Computed values

| Compound | Symmetry | Method | Result |
|---|---|---|---|
| Fe₃CoPt₄ | Pmma | r²SCAN | site-resolved magnetic moment (Co) 2.12 μB |
| cobalt(IV) oxide (CoO₂) | Pbcn | r²SCAN+U | site-resolved magnetic moment (Co) 0.22 μB; site-resolved magnetic moment (O) 0.36 μB |
| CuCr₃O₈ | C2/m | r²SCAN+U | site-resolved magnetic moment (Cu) -0.20 μB |
| NiRh₃Pt₄ | C2/m | r²SCAN | site-resolved magnetic moment (Ni) 1.14 μB |
| Sc₆PdSi₂ | P6̄2m | r²SCAN | site-resolved magnetic moment (Pd) 0.09 μB; site-resolved magnetic moment (Si) -0.05 μB |
| Fe2MnAl | F-43m | r²SCAN | site-resolved magnetic moment (Mn) 3.31 μB; site-resolved magnetic moment (Al) -0.12 μB |
| PuMg₂H₇ | P4₁2₁2 | r²SCAN | site-resolved magnetic moment (Pu) 4.26 μB |
| CuNi₂(PO₄)₂ | P2₁/c | r²SCAN+U | site-resolved magnetic moment (Cu) -0.70 μB; site-resolved magnetic moment (Ni) 1.71 μB |
| NiPt₈Cu₂ | C2/m | r²SCAN | site-resolved magnetic moment (Ni) 1.13 μB |
| K₂Ca₂NpO₆ | C2/m | r²SCAN+U | site-resolved magnetic moment (Np) 1.06 μB |
| Nb2Fe21B6 | Fm-3m | r²SCAN | site-resolved magnetic moment (Nb) -0.77 μB; site-resolved magnetic moment (B) -0.21 μB |
| Rb₃Pa₂H₂O₅ | I4/mmm | r²SCAN | site-resolved magnetic moment (Pa) 0.40 μB |
| K2U2PuTe6 | C2/m | r²SCAN+rVV10 | site-resolved magnetic moment (U) 2.46 μB; site-resolved magnetic moment (Pu) 4.97 μB |
| Y₁₂Ni₆Zn | Im3̄ | r²SCAN | site-resolved magnetic moment (Y) 0.03 μB; site-resolved magnetic moment (Ni) 0.06 μB |
| La₆NiGe₂S₁₄ | P3 | r²SCAN | site-resolved magnetic moment (Ni) 1.45 μB |
| Sc₃MgCo₂ | P4/mmm | r²SCAN | site-resolved magnetic moment (Mg) 0.05 μB; site-resolved magnetic moment (Co) 1.32 μB |
| TiV₂W | P4/mmm | r²SCAN | site-resolved magnetic moment (Ti) 0.54 μB; site-resolved magnetic moment (V) 0.89 μB; site-resolved magnetic moment (W) -0.28 μB |
| ZnNi2O4 | I41/amd | r²SCAN+U | site-resolved magnetic moment (Ni) 0.99 μB |
| Ag₂NiO₃ | P3̄m1 | r²SCAN+U | site-resolved magnetic moment (Ag) -0.31 μB; site-resolved magnetic moment (Ni) 1.47 μB |
| PuSnBr₅ | P2₁/m | r²SCAN+rVV10 | site-resolved magnetic moment (Pu) 4.79 μB |
| Eu₂Cr₂O₇ | C2/m | r²SCAN+U | site-resolved magnetic moment (Eu) 6.23 μB; site-resolved magnetic moment (Cr) 1.31 μB |
| Tl₂NiNp₃O₁₂ | C2/m | r²SCAN | site-resolved magnetic moment (Ni) 1.59 μB |
| AgRhIO6 | P-31c | r²SCAN | site-resolved magnetic moment (Ag) 0.21 μB; site-resolved magnetic moment (Rh) 0.32 μB; site-resolved magnetic moment (O) 0.06 μB |
| LaYIn | P6₃/mmc | r²SCAN | site-resolved magnetic moment (La) 0.37 μB; site-resolved magnetic moment (Y) 0.20 μB; site-resolved magnetic moment (In) -0.07 μB |
| Ba2MgZn4Al3 | P-4m2 | r²SCAN | site-resolved magnetic moment (Ba) 0.03 μB; site-resolved magnetic moment (Mg) 0.04 μB |
| RbNaNpBr₆ | P3̄1c | r²SCAN+U | site-resolved magnetic moment (Np) 2.99 μB |
| LiUSnS₄ | Imma | r²SCAN+rVV10 | site-resolved magnetic moment (U) 1.68 μB |
| Eu₅Pt₂ | C2/c | r²SCAN | site-resolved magnetic moment (Pt) -0.10 μB |
| NpHCl₅ | C2/c | r²SCAN+rVV10 | site-resolved magnetic moment (Np) 2.82 μB |
| Ac₂PuO₆ | Pnnm | r²SCAN+U | site-resolved magnetic moment (Pu) 2.03 μB |
| V₄CrRu₃ | Pmmm | r²SCAN | site-resolved magnetic moment (Cr) -1.43 μB |
| Y₂Ru₂Zn | Immm | r²SCAN | site-resolved magnetic moment (Ru) 0.25 μB |